DFT results

Within HLE17, the (100) surface of barium molybdenum oxide (BaMoO4) (No. 11) (13.8 Å thick film) is found to have a surface electron affinity χ of 3.51 eV.
Within r²SCAN+rVV10 shifted to the HSE06 gap, barium scandium selenide (BaSc2Se4) (No. 62) is found to have a zero-frequency electronic refractive index of 2.68, an ε_inf of 7.16, a n(589 nm) of 3.00, a Δn(λ → ∞) of 0.082, a Δn(589 nm) of 0.126 and an absorption threshold for vertical transitions at α = 1 μm⁻¹ of 2.37 eV.
hafnium boride (Hf3B4) (No. 71) was studied in DFT (r2SCAN), where its average volume per atom equals 11.6 Å³ per atom.
Within DFT (r2SCAN), TlNdP4O12 (No. 14) is found to have a splitting of the top two valence bands of 0.00 eV.
Within r²SCAN with HSE06 band edges, Te_As in FeSi4As4 (No. 1) (Wyckoff position 1a at (0.33, 0.23, 0.77), chemical potentials most favourable to the defect) (remark: further charges may be stable) is found to have a charge-state +1 formation energy (EF at the VB maximum) of -0.20 eV and a charge-state -1 formation energy (EF at the VB maximum) of 3.16 eV.
YPd7Ge2 (I4/mmm) was studied in DFT (r2SCAN), where its elastic modulus c11 equals 203 GPa, its elastic modulus c12 equals 134 GPa, its elastic modulus c13 equals 109 GPa, its elastic modulus c33 equals 217 GPa, its elastic modulus c44 equals 39.8 GPa and its elastic modulus c66 equals 73.9 GPa.
Within DFT (r2SCAN), the Ca-Ga-Al compound Ca6Ga5Al (No. 65) is found to have a bulk modulus of 42 GPa.
MgAl2Cl8 (C2/c) was studied in r²SCAN+rVV10, where its hole effective mass mh* at 4° from [100] equals 5.2 mₑ, its m* of holes at 4° from the normal to (001) equals 11 mₑ and its hole effective mass along [010] equals 11 mₑ.